DFT results

Compound	Space group	Theory	Conventional cell volume [Å³]	Number of formula units Z
RbH2ZnOI3	Cc, #9	MACE-MPA-0 (machine-learned potential)	1040	4